Calculated properties

- Eu$_{2}$SSe [R$\bar{3}$m]: SevenNet-0 (machine-learned potential) unit-cell volume (hexagonal axes) 325.1 Å³, number of formula units Z 3
- CrHf$_{15}$O$_{32}$ [Cm]: DFT-r2SCAN unit cell volume 944.6 Å³, number of atoms in the cell 96